Simulation summary

When hexagonal LaCuP in #194 is calculated with r2SCAN, the conventional cell volume is 120.1 Å³ and the number of formula units Z is 2.
When monoclinic ordered Hf0.5Zr0.5Si0.75Ge0.25 in #6 is calculated with PBEsol, the conventional cell volume is 137.6 Å³ and the number of atoms in the cell is 8.
When trigonal Ta3Mn7FeAl in #156 is calculated with r2SCAN, the conventional cell volume is 168.1 Å³, the number of formula units Z is 1 and the volume per atom is 14.01 Å³.
We ran PBEsol on Sr2HfSnO6 in C2/m and found that its conventional cell volume (20 atoms) is 270.0 Å³.
When strontiohurlbutite (SrBe2(PO4)2) is calculated with r2SCAN, the conventional cell volume (Z = 4) is 605.3 Å³.
We ran r2SCAN+SOC on hexagonal YPd3Al2 in #191 and found that its conventional cell volume (Z = 1) is 104.3 Å³ and its volume per atom is 17.39 Å³.
We ran GFN1-xTB (tight binding) on tetragonal AgRu7 in #123 and found that its conventional cell volume is 117.6 Å³ and its number of formula units Z is 1.
We ran r2SCAN+rVV10 on Cu2CdSiSe4 in I-42m and found that its conventional cell volume (16 atoms) is 353.1 Å³.
When face-centered cubic Ti is calculated with r2SCAN, the conventional cell volume is 69.31 Å³ and the number of atoms in the cell is 4.
When tetragonal Fe4CoPd5 in #123 is calculated with EAM (force field), the conventional cell volume (10 atoms) is 133.2 Å³.
When triclinic BeCu2SnSe3S in #1 is calculated with HSE06, the conventional cell volume (8 atoms) is 167.3 Å³.
When hexagonal Bi2Ge3O9 in #176 is calculated with r2SCAN+rVV10, the conventional cell volume is 410.5 Å³ and the number of atoms in the cell is 28.
When tetragonal In2ScAg3 in #123 is calculated with r2SCAN, the conventional cell volume (6 atoms) is 122.0 Å³ and the volume per atom is 20.33 Å³.
When hexagonal InCu in #194 is calculated with r2SCAN, the conventional cell volume (Z = 2) is 74.44 Å³ and the volume per atom is 18.61 Å³.
We ran PBEsol on Zr2TiAl in Fm-3m and found that its conventional cell volume (16 atoms) is 307.3 Å³ and its volume per atom is 19.21 Å³.
When cubic MgTiCuZn in #216 is calculated with SevenNet-l3i5 (machine-learned potential), the conventional cell volume is 248.2 Å³ and the number of atoms in the cell is 16.
We ran SevenNet-l3i5 (machine-learned potential) on tetragonal Pt3Au in #123 and found that its conventional cell volume is 65.24 Å³ and its number of formula units Z is 1.
We ran r2SCAN+U+rVV10 on orthorhombic Sr3Co2O5Br2 in #68 and found that its conventional cell volume is 790.1 Å³ and its number of atoms in the cell is 48.
We ran r2SCAN on delta-TaN and found that its conventional cell volume (Z = 4) is 84.97 Å³.
When monoclinic Mo8P5 in #6 is calculated with PBE, the conventional cell volume is 187.7 Å³ and the number of formula units Z is 1.
We ran r2SCAN+rVV10 on AgIn3P2Se2 in P-4m2 and found that its conventional cell volume (8 atoms) is 212.2 Å³.
When Ge17Se2 in P-3m1 is calculated with r2SCAN+rVV10, the conventional cell volume is 437.6 Å³ and the number of formula units Z is 1.
When orthorhombic La2CoRhSi4 in #38 is calculated with r2SCAN, the conventional cell volume (16 atoms) is 297.8 Å³ and the volume per atom is 18.61 Å³.
We ran r2SCAN on triclinic Ca2TiSe4 in #1 and found that its conventional cell volume is 1961 Å³ and its number of formula units Z is 11.